First-principles data

| formula | symmetry | theory | remark | result |
|---|---|---|---|---|
| MgPbSSe | R3m | r²SCAN | - | unit cell volume (hexagonal axes, Z = 3) 281.8 Å³; volume per atom 23.49 Å³ |
| NiZn2K3Na3O6 | P31m | GGA-PBEsol | - | unit cell volume (Z = 1) 297.5 Å³ |
| CaCoO3 (calcium cobalt oxide) | Fdd2 | r²SCAN | - | volume of the unit cell (Z = 16) 935.2 Å³ |
| Zn-Al compound Zn2Al3 | P-3m1 | GGA-PBEsol | - | unit cell volume (Z = 1) 86.29 Å³ |
| Ti3NbNi2 | P4/mmm | DFT-LDA | - | volume of the unit cell (6 atoms) 83.07 Å³; volume per atom 13.84 Å³ |
| W2Ni | Fm-3m | GGA-PBEsol | - | volume of the conventional unit cell 186.5 Å³; number of atoms in the cell 12; volume per atom 15.54 Å³ |
| AlSc4N5 (aluminum scandium nitride) | I4/mmm | GGA-PBEsol | - | cell volume V 214.2 Å³; number of formula units Z 2 |
| V4WCr3N4 (vanadium tungsten chromium nitride) | Amm2 | HSE | - | unit cell volume (Z = 2) 234.0 Å³ |
| GaAl2P3 (gallium aluminum phosphide) | I-4m2 | SOGGA | - | conventional cell volume 242.3 Å³; number of atoms in the cell 12 |
| Ga2SbCl | R-3m | GGA-PBEsol | - | unit cell volume (hexagonal axes) 288.5 Å³; number of atoms in the cell 12 |
| Mg6SnO8 | Fm-3m | vdW-DF-cx | - | cell volume 646.2 Å³; number of formula units Z 4 |
| In-Ga-Bi compound InGaBi2 | I-42d | PET-MAD-S 1.6 (machine-learned potential) | - | volume of the unit cell (16 atoms) 561.6 Å³ |
| HgZnSnTe4 (mercury zinc tin telluride) | I-4 | r2SCAN+rVV10 | - | cell volume V 466.9 Å³; number of formula units Z 2; volume per atom 33.35 Å³ |
| Al2Sc6CO | Fm-3m | r²SCAN | - | unit cell volume (Z = 4) 697.6 Å³ |
| Sc4S3 (scandium sulfide) | Cmmm | r²SCAN | - | unit cell volume 268.1 Å³; number of formula units Z 2 |
| PbZn3Se2Te2 | Cm | PET-OMat-S (machine-learned potential) | - | volume of the conventional unit cell 415.0 Å³; number of formula units Z 2; volume per atom 25.94 Å³ |
| Fe-Co-Pt compound Fe5Co4Pt | P4/mmm | GGA-PBE | - | unit cell volume (10 atoms) 119.9 Å³; volume per atom 11.99 Å³ |
| ZrPtSi (zirconium platinum silicide) | Pnma | r2SCAN+D4 | - | cell volume V 194.9 Å³; number of atoms in the cell 12 |
| Cs2Pb2STe2 | C2/m | TPSS | - | unit cell volume (Z = 2) 645.7 Å³ |
| Co4Mn2GeSi | P4/mmm | r²SCAN | - | unit cell volume 89.36 Å³; number of formula units Z 1 |
| RuRhInSb4 (ruthenium rhodium indium antimonide) | Pc | r2SCAN+rVV10 | - | volume of the conventional unit cell 1574 Å³; number of formula units Z 10 |
| WTi3C3N | R3m | PET-OMat-S (machine-learned potential) | - | volume of the conventional unit cell (hexagonal axes, Z = 3) 243.0 Å³ |
| Y2Na5Te4Cl3 | P3m1 | r²SCAN | - | unit cell volume (Z = 1) 394.7 Å³ |
| Sr2MgS3 | P-3m1 | HSE | - | cell volume V (Z = 1) 143.4 Å³ |
| W-Rh compound WRh3 | I4/mmm | r2SCAN+rVV10 | - | conventional cell volume (16 atoms) 223.9 Å³; volume per atom 14.00 Å³ |
| Ni-Ag-Cu compound NiAg2Cu5 | Pmmm | EAM (force field) | doubtful: it relaxed to a cell whose proportions differ from the given one's by over 8% | volume of the unit cell 108.0 Å³; number of atoms in the cell 8 |
| C14 Laves phase Mg2Ba | - | MACE-MPA-0 (machine-learned potential) | - | volume of the conventional unit cell (12 atoms) 404.5 Å³; volume per atom 33.71 Å³ |
| Na3Ca2NbO6 | Fddd | r²SCAN | - | conventional cell volume 1213 Å³; number of formula units Z 8 |
| KAlS2 (potassium aluminum sulfide) | Ama2 | r²SCAN | - | volume of the conventional unit cell (Z = 4) 470.4 Å³ |
| Sn3HfF10 (tin hafnium fluoride) | Pmmm | AM05 | - | cell volume V 186.7 Å³; number of atoms in the cell 14 |
| BeZnSi2O6 | C2 | r²SCAN | - | volume of the unit cell (20 atoms) 244.0 Å³; volume per atom 12.20 Å³ |
| Ag2FePbS4 (silver iron lead sulfide) | Fmm2 | GGA-PBEsol | - | cell volume 715.8 Å³; number of formula units Z 4 |